DFT results

Calculations on Ba2TiTe4 [P21/m] with r²SCAN+rVV10 yield an elastic modulus c44 of 13.7 GPa, an elastic modulus c55 of 19.3 GPa, an elastic modulus c66 of 6.9 GPa, an elastic modulus c15 of -12.4 GPa, an elastic modulus c25 of -0.4 GPa and an elastic modulus c35 of 6.7 GPa.
Calculations on LaPt₂ [Cmcm] with DFT-r2SCAN yield an elastic modulus c11 of 186 GPa, an elastic modulus c12 of 115 GPa, an elastic modulus c13 of 115 GPa, an elastic modulus c22 of 178 GPa, an elastic modulus c23 of 83.2 GPa and an elastic modulus c33 of 199 GPa.
Calculations on Sr₂InSn [P2₁/m] with DFT-r2SCAN yield an elastic modulus c11 of 63.3 GPa, an elastic modulus c12 of 17.2 GPa, an elastic modulus c13 of 18.9 GPa, an elastic modulus c22 of 71.0 GPa, an elastic modulus c23 of 18.9 GPa and an elastic modulus c33 of 54.9 GPa.
With DFT-r2SCAN, we obtain for La₃Cu₄Zn₇ [C2/m] an elastic modulus c11 of 120 GPa, an elastic modulus c12 of 51.9 GPa, an elastic modulus c13 of 55.1 GPa, an elastic modulus c22 of 129 GPa, an elastic modulus c23 of 66.7 GPa and an elastic modulus c33 of 113 GPa.
Calculations on Ba₂CaCuGa₂F₁₄ [C2/c] with DFT-r2SCAN yield an elastic modulus c44 of 30.5 GPa, an elastic modulus c55 of 26.0 GPa, an elastic modulus c66 of 33.1 GPa, an elastic modulus c15 of -3.9 GPa, an elastic modulus c25 of -3.2 GPa and an elastic modulus c35 of 1.5 GPa.
With DFT-r2SCAN, we obtain for BaVN₂ [Cmce] an elastic modulus c44 of 32.2 GPa, an elastic modulus c55 of 22.2 GPa and an elastic modulus c66 of 17.7 GPa.
Calculations on Fe₃Ni₃Si₂ [Pmmm] with DFT-r2SCAN yield an elastic modulus c44 of 103 GPa, an elastic modulus c55 of 148 GPa and an elastic modulus c66 of 79.7 GPa.
Calculations on La5Si2P2 [Cmce] with r²SCAN+rVV10 yield an elastic modulus c11 of 124 GPa, an elastic modulus c12 of 38.2 GPa, an elastic modulus c13 of 43.6 GPa, an elastic modulus c22 of 129 GPa, an elastic modulus c23 of 42.5 GPa and an elastic modulus c33 of 123 GPa.
With DFT-r2SCAN, we obtain for Ni₆CuSb [P6̄m2] an elastic modulus c11 of 292 GPa, an elastic modulus c12 of 156 GPa, an elastic modulus c13 of 120 GPa, an elastic modulus c33 of 340 GPa and an elastic modulus c44 of 62.8 GPa.
With DFT-r2SCAN, we obtain for Co₃Te₂Se₂ [C2/m] an elastic modulus c44 of 42.9 GPa, an elastic modulus c55 of 34.9 GPa, an elastic modulus c66 of 55.5 GPa, an elastic modulus c15 of -10.1 GPa, an elastic modulus c25 of -2.8 GPa and an elastic modulus c35 of -17.7 GPa.
Calculations on lithium gadolinium tetraphosphate (LiGdP₄O₁₂) [C2/c] with DFT-r2SCAN yield an elastic modulus c46 of -0.1 GPa.
Calculations on double perovskite neodymium magnesium titanate with DFT-r2SCAN yield an elastic modulus c46 of 0.7 GPa.
Calculations on Ba₃Bi₂S₇ [C2/m] with r²SCAN+rVV10 yield an elastic modulus c46 of -2.2 GPa.
Calculations on ordered RhGe₀.₇₅Si₀.₂₅ [Pm] with DFT-r2SCAN yield an elastic modulus c46 of 1.7 GPa.
With DFT-r2SCAN, we obtain for ordered Ba₀.₅Sr₀.₅InSn [P6₃/mmc] an elastic modulus c11 of 76.2 GPa, an elastic modulus c12 of 29.6 GPa, an elastic modulus c13 of 22.3 GPa, an elastic modulus c33 of 46.1 GPa and an elastic modulus c44 of 31.4 GPa.
With DFT-r2SCAN, we obtain for Sr₂AgZn [Amm2] an elastic modulus c44 of 13.8 GPa, an elastic modulus c55 of 15.6 GPa and an elastic modulus c66 of 13.4 GPa.